DFT results

Ca3Hg2P4 (C2/m), on the lattice of Ca3Zn2P4 by GGA-PBEsol => D(E) averaged from about 0.2 eV below to about 0.2 eV above EF 0.121 states/eV per atom
cubic BaPdZn (P213) by r²SCAN => E_form -0.51 eV per atom
orthorhombic InNOZn (Pca21) by r²SCAN => O a-axis RMS displacement at 298 K 0.080 angstrom, root-mean-square displacement of oxygen atoms along b at 298 K 0.080 angstrom, square root of the c-axis mean-square displacement (MSD) of O at 298 K 0.083 angstrom, N a-axis RMS displacement at 298 K 0.080 angstrom, root-mean-square displacement of nitrogen atoms along b at 298 K 0.078 angstrom, square root of the c-axis mean-square displacement (MSD) of N at 298 K 0.084 angstrom
orthorhombic Mn3Rb2S4 (Ibam) by r2SCAN+rVV10 => E_form -1.31 eV per atom
eta-Hf3N2 (R-3m) by r²SCAN => C_abs/V of a small sphere in water (400–700 nm) 21 μm²/μm³, C_abs/V of a small sphere in water (700–1350 nm) 5.0 μm²/μm³
rhombohedral Nb3O6Ti (R-3) by r2SCAN+U => per-atom electron population of the occupied Ti(3d) states 1.9, occupied Ti 3d band center relative to the valence band maximum -5.71 eV, per-atom electron population of the occupied Nb(4d) states 3.3, occupied Nb 4d band center relative to the valence band maximum -3.06 eV, per-atom electron population of the occupied O(2p) states 4.9, occupied O 2p band center relative to the valence band maximum -5.24 eV
hexagonal CFeHf (P-62m) by r²SCAN => modulus of elasticity in shear 149 GPa, elastic modulus (E) 366 GPa, Poisson coefficient 0.23, ρ 12.2 g cm⁻³, modulus of hydrostatic compression 225 GPa, universal anisotropic index 0.10
monoclinic Ba2N3Nb (C2/c), at 600 K by r²SCAN => cubic anharmonic force as a percentage of the harmonic force at classical thermal displacements 21, four-phonon scattering as a percentage of all scattering of heat-carrying phonons 17, percent of lattice heat conduction due to interband phonon tunneling 36
Ga2GeSe (I-42d), interstitial Se, in the growth that favours it most by r2SCAN with HSE06 band edges => formation energy in the +2 charge state with the Fermi level at the valence band maximum 2.65 eV, formation energy in the +1 charge state with the Fermi level at the valence band maximum 3.11 eV, formation energy in the 0 charge state with the Fermi level at the valence band maximum 3.04 eV, formation energy in the -1 charge state with the Fermi level at the valence band maximum 4.61 eV, formation energy in the -2 charge state with the Fermi level at the valence band maximum 5.57 eV
orthorhombic Ag5InSc6 (Cmmm) by r²SCAN => E_form -0.32 eV per atom
orthorhombic BaIn2Ni (Cmcm) by r²SCAN => per-atom electron population of the occupied In(5p) states 2.5, centroid of the occupied In 5p PDOS (EF = 0) -2.48 eV
monoclinic BiCdClO2 (P21/m) by r2SCAN+rVV10 => me* (DOS) 0.72 m_e, effective DOS Nc (T = 300 K) 1.5e+19 per cm³, ΔE to next CB 0.81 eV, hole effective mass mp* 2.7 m_e, hole density-of-states effective mass 3.7 m_e, valence-band effective DOS at room temperature 1.8e+20 per cm³
GdY15O24 (C2) by r²SCAN => 11 component of the elastic stiffness tensor in Voigt notation 240 GPa, 12 component of the elastic stiffness tensor in Voigt notation 112 GPa, 13 component of the elastic stiffness tensor in Voigt notation 92.6 GPa, 22 component of the elastic stiffness tensor in Voigt notation 222 GPa, 23 component of the elastic stiffness tensor in Voigt notation 112 GPa, 33 component of the elastic stiffness tensor in Voigt notation 241 GPa
tetragonal GaRu2V (P4/mmm) by r²SCAN => CIE L* 82, color coordinate a* -1, CIELAB b* -2, CIELAB chroma 2
tetragonal RhSrZn3 (P4/nmm) by r²SCAN => imaginary part of the interband dielectric function at 3 eV 6.5, imaginary part of the interband dielectric function at 5 eV 5.5
Cs2Zn3RhF12 (R-3m) by HSE => max. abs. magnetic moment per Rh atom (within atomic spheres) 0.63 μB